Calculated properties

Ba<sub>4</sub>Ga<sub>2</sub>O<sub>7</sub> (space group P2<sub>1</sub>/c) | DFT-r2SCAN | calculated energy gap: 4.13 eV
GdBiO<sub>4</sub> (space group C2/c) | DFT-r2SCAN | one-dimensional r.m.s. amplitude of vibration of gadolinium atoms at 0 K: 0.031 Å | one-dimensional r.m.s. amplitude of vibration of bismuth atoms at 0 K: 0.028 Å | one-dimensional r.m.s. amplitude of vibration of oxygen atoms at 0 K: 0.057 Å
Nb<sub>2</sub>CAs MAX phase | DFT-PBE | longitudinal sound speed c<sub>l</sub>: 6.84 km/s | transverse elastic wave velocity: 3.92 km/s | Debye temperature T<sub>D</sub>: 529 K [experiment: Debye temperature = 520 K (211 MAX phase, calorimetric)]
Lu<sub>17</sub>Al<sub>15</sub>O<sub>48</sub> (space group P-1) | DFT-r2SCAN | E<sub>ST</sub> (electron): 0.96 eV
Ag<sub>2</sub>RhF<sub>5</sub> (space group Cmcm) | DFT-r2SCAN | electronic contribution to the dielectric constant: 3.51 | refractive index: 1.87 | linear birefringence: 0.208 | R (below E<sub>g</sub>): 0.092 | electronic dipole polarizability: 13.9 Å³ per formula unit | highest LO frequency of the IR-active modes: 565 cm-1
In2CrTe4 (space group P-3m1) | r2SCAN+rVV10 | free-carrier plasma frequency: 1.48 eV | v<sub>F</sub>,rms: 3.00 ×10⁵ m/s | product of resistivity and mean free path: 69.8 ×10⁻¹⁶ Ω m² | lowest plasma frequency ω<sub>p</sub>: 1.10 eV | largest principal plasma frequency: 1.64 eV | resistivity × MFP along the best axis: 56.8 ×10⁻¹⁶ Ω m²
NiScSe (space group I4/mmm) | r2SCAN+rVV10 | calculated energy gap: 0.60 eV
RhVS4 (space group Ima2) | r2SCAN+rVV10 | D<sub>calc</sub>: 4.44 g/cc | energy relative to the most stable decomposition products: 63 meV/atom | atomization energy per atom: 4.62 eV per atom